orthorhombic Sr2Pd6AsTe in Pmmn, #59
functional: DFT (r2SCAN)
energy above hull: 82 meV/atom
cohesive energy: 4.05 eV/atom
states at Fermi level: 0.34 per eV per atom
unenhanced Sommerfeld coefficient: 8.1 mJ/(mol K²)
density: 7.84 g/cm³
formation energy with spin-orbit coupling: -0.705 eV/atom

rhombohedral BaTiP2 in R-3m, #166
functional: PBEsol+DMFT
electronic heat capacity coefficient γ: 2.100 mJ/(mol K²)

monoclinic Ta3Ga7 in C2/m, #12
functional: DFT (r2SCAN)
energy above hull: 112 meV/atom
cohesive energy: 4.50 eV/atom
states at Fermi level: 0.31 per eV per atom
unenhanced Sommerfeld coefficient: 7.4 mJ/(mol K²)
density: 10.83 g/cm³
formation energy with spin-orbit coupling: -0.127 eV/atom

BaInO in Pmma
functional: a learned potential, harmonic, at constant volume, without any electrons' part, on a structure that the potential relaxed and DFT didn't
harmonic heat capacity at 298 K by a learned potential: 71.4 J/(mol K)

monoclinic SbO(PO4) in C2/c, #15
functional: DFT (r2SCAN)
vibrational entropy (50 K): 5.6 J/(mol K)
vibrational entropy (100 K): 23.8 J/(mol K)
vibrational entropy (200 K): 67.2 J/(mol K)
vibrational entropy (298 K): 106.4 J/(mol K)
vibrational entropy (600 K): 199.5 J/(mol K)
vibrational entropy (1000 K): 280.7 J/(mol K)

cubic Cu3AuSn in P2_13, #198
functional: DFT (r2SCAN)
energy above hull: 176 meV/atom
cohesive energy: 3.55 eV/atom
states at Fermi level: 0.39 per eV per atom
unenhanced Sommerfeld coefficient: 4.55 mJ/(mol K²)
density: 10.74 g/cm³
formation energy with spin-orbit coupling: 0.120 eV/atom

NiCu3 in R-3m
functional: DFT (r2SCAN)
energy above hull: 16 meV/atom
cohesive energy: 4.07 eV/atom
states at Fermi level: 0.43 per eV per atom
unenhanced Sommerfeld coefficient: 4.04 mJ/(mol K²)
density: 9.29 g/cm³

trigonal Sc2TiN3 in P-3m1, #164
functional: PBEsol+DMFT
electronic heat capacity coefficient γ: 3.276 mJ/(mol K²)

monoclinic Zn2NiPaO6 in C2/c, #15
functional: r2SCAN+U
energy above hull: 108 meV/atom
states at Fermi level: 0.06 per eV per atom
unenhanced Sommerfeld coefficient: 1.4 mJ/(mol K²)
density: 7.02 g/cm³
formation energy with spin-orbit coupling: -2.229 eV/atom

CoNi in P-6m2
functional: PBEsol+DMFT
electronic heat capacity coefficient γ: 37.08 mJ/(mol K²)

orthorhombic Y2Se2S in Immm, #71
functional: r2SCAN+rVV10
isochoric heat capacity (50 K): 39.0 J/(mol K)
isochoric heat capacity (100 K): 83.0 J/(mol K)
isochoric heat capacity (200 K): 111.0 J/(mol K)
isochoric heat capacity (298 K): 118.0 J/(mol K)
isochoric heat capacity (600 K): 123.0 J/(mol K)
isochoric heat capacity (1000 K): 124.0 J/(mol K)

orthorhombic Ti8CrGe2 in Immm, #71
functional: DFT (r2SCAN)
energy above hull: 100 meV/atom
cohesive energy: 4.70 eV/atom
states at Fermi level: 0.57 per eV per atom
unenhanced Sommerfeld coefficient: 14.9 mJ/(mol K²)
density: 5.45 g/cm³

tetragonal LaCoSn in P4/nmm, #129
functional: PBEsol+DMFT
electronic heat capacity coefficient γ: 21.351 mJ/(mol K²)

MoRu3 in P-6m2
functional: DFT (r2SCAN)
isochoric heat capacity (50 K): 20.8 J/(mol K)
isochoric heat capacity (100 K): 60.0 J/(mol K)
isochoric heat capacity (200 K): 86.8 J/(mol K)
isochoric heat capacity (298 K): 93.6 J/(mol K)
isochoric heat capacity (600 K): 98.4 J/(mol K)
isochoric heat capacity (1000 K): 99.2 J/(mol K)

Hf12.6Al11.5Si10.7La2.2O54.8N8.2 glass
functional: r2SCAN+rVV10
remark: a learned potential made the glass
vibrational entropy at 300 K: 1.98 k_B per atom
zero-point energy: 84.8 meV/atom

Y2CdGe2 in P4/mbm
functional: DFT (r2SCAN)
isochoric heat capacity (50 K): 46.0 J/(mol K)
isochoric heat capacity (100 K): 90.5 J/(mol K)
isochoric heat capacity (200 K): 114.5 J/(mol K)
isochoric heat capacity (298 K): 120.0 J/(mol K)
isochoric heat capacity (600 K): 123.5 J/(mol K)
isochoric heat capacity (1000 K): 124.5 J/(mol K)

HgGaSbTe in R3m
functional: r2SCAN+rVV10
isochoric heat capacity (50 K): 48.8 J/(mol K)
isochoric heat capacity (100 K): 77.2 J/(mol K)
isochoric heat capacity (200 K): 92.8 J/(mol K)
isochoric heat capacity (298 K): 96.4 J/(mol K)
isochoric heat capacity (600 K): 98.8 J/(mol K)
isochoric heat capacity (1000 K): 99.6 J/(mol K)

rhombohedral TaNbV2C3 in R3m, #160
functional: PBEsol+DMFT
electronic heat capacity coefficient γ: 9.023 mJ/(mol K²)

hexagonal CaPt2Al in P6_3/mmc, #194
functional: DFT (r2SCAN)
energy above hull: 130 meV/atom
cohesive energy: 5.26 eV/atom
states at Fermi level: 0.35 per eV per atom
unenhanced Sommerfeld coefficient: 3.28 mJ/(mol K²)
density: 9.86 g/cm³
formation energy with spin-orbit coupling: -0.965 eV/atom

Hf5Ni in P4/mmm
functional: PBEsol+DMFT
electronic heat capacity coefficient γ: 14.820 mJ/(mol K²)

CuRhO2 in P63/mmc
functional: r2SCAN+U, quasi-harmonic to first order, at constant pressure, with the electrons' part, if any
heat capacity at constant pressure at 300 K by r2SCAN+U: 75.2 J/(mol K)

(100)-oriented tetragonal BaRuP surface in P4/nmm, #129, t_film = 4.0 Å
functional: PBEsol+DMFT
electronic heat capacity coefficient γ: 6.900 mJ/(mol K²)

tetragonal Zr2NbPd in P4/mmm, #123
functional: DFT (r2SCAN)
energy above hull: 40 meV/atom
cohesive energy: 5.81 eV/atom
states at Fermi level: 0.78 per eV per atom
unenhanced Sommerfeld coefficient: 7.36 mJ/(mol K²)
density: 8.20 g/cm³

CaRhCoP2 in I-4m2, +1.5% biaxial strain in the (100) plane, other dimensions held
functional: PBEsol+DMFT
electronic heat capacity coefficient γ: 10.690 mJ/(mol K²)

monoclinic Li2Cu2F5 in P2_1/m, #11
functional: DFT (r2SCAN)
energy above hull: 80 meV/atom
cohesive energy: 3.95 eV/atom
states at Fermi level: 0.12 per eV per atom
unenhanced Sommerfeld coefficient: 2.61 mJ/(mol K²)
density: 4.12 g/cm³

TbTl in Pm-3m
functional: DFT (r2SCAN)
remark: 4f levels left out
energy above hull: 13 meV/atom
states at Fermi level: 0.68 per eV per atom
unenhanced Sommerfeld coefficient: 3.20 mJ/(mol K²)
density: 11.17 g/cm³
formation energy with spin-orbit coupling: -0.514 eV/atom

rhombohedral MnSnF6 in R-3, #148
functional: r2SCAN+U
vibrational entropy (50 K): 20.0 J/(mol K)
vibrational entropy (100 K): 64.0 J/(mol K)
vibrational entropy (200 K): 145.6 J/(mol K)
vibrational entropy (298 K): 208.0 J/(mol K)
vibrational entropy (600 K): 334.4 J/(mol K)
vibrational entropy (1000 K): 433.6 J/(mol K)

Ce8MnS17 in C2/m
functional: DFT (r2SCAN)
energy above hull: 23 meV/atom
cohesive energy: 5.25 eV/atom
states at Fermi level: 0.48 per eV per atom
unenhanced Sommerfeld coefficient: 29.6 mJ/(mol K²)
density: 4.83 g/cm³

calcite-type GaBO3 in R-3c, #167
functional: DFT (PBEsol)
mean linear thermal expansion coefficient at 300 K: 6.189 10⁻⁶/K
mean Grüneisen parameter at 300 K: 1.221
heat capacity at constant pressure at 300 K: 77.80 J/(mol K)
entropy at 298.15 K: 63.80 J/(mol K)

trigonal PtIr2 in P-3m1, #164
functional: DFT (PBEsol)
entropy at 298.15 K: 111.63 J/(mol K)

CaCoNiGe2 in I-4m2
functional: PBEsol+DMFT
electronic heat capacity coefficient γ: 14.905 mJ/(mol K²)

La4B4Cl5 in C2/m
functional: DFT (r2SCAN)
energy above hull: 0.0 meV/atom
cohesive energy: 5.38 eV/atom
states at Fermi level: 0.07 per eV per atom
unenhanced Sommerfeld coefficient: 2.1 mJ/(mol K²)
density: 4.46 g/cm³